r2SCAN with HSE06's shift run on amorphous Ge17In17Ga14Te52 (remark: a learned potential made the glass) finished: real part of the refractive index at 1550 nm = 4.151
r2SCAN with HSE06's shift run on glassy germanium-tellurium-selenium (23 at.% Ge, 66 at.% Te and 11 at.% Se) (remark: a learned potential made the glass) finished: real part of the refractive index at 1550 nm = 4.175
r2SCAN with HSE06's shift run on glassy arsenic-antimony-selenium-sulfur (49 at.% As, 16 at.% Sb, 13 at.% Se and 22 at.% S) (remark: a learned potential made the glass) finished: real part of the refractive index at 1550 nm = 3.299
r2SCAN with HSE06's shift run on glassy arsenic-tellurium-sulfur (18 at.% As, 52 at.% Te and 30 at.% S) (remark: a learned potential made the glass) finished: real part of the refractive index at 1550 nm = 3.715
r2SCAN with HSE06's shift run on glassy germanium-selenium-sulfur (24 at.% Ge, 56 at.% Se and 20 at.% S) (remark: a learned potential made the glass) finished: real part of the refractive index at 1550 nm = 2.339
r2SCAN with HSE06's shift run on glassy germanium-selenium (47 at.% Ge and 53 at.% Se) (remark: a learned potential made the glass) finished: real part of the refractive index at 1550 nm = 3.315
r2SCAN with HSE06's shift run on amorphous Sb55Te35Se10 (remark: a learned potential made the glass) finished: real part of the refractive index at 1550 nm = 5.369
r2SCAN with HSE06's shift run on glassy arsenic-antimony-selenium (28 at.% As, 36 at.% Sb and 36 at.% Se) (remark: a learned potential made the glass) finished: real part of the refractive index at 1550 nm = 4.071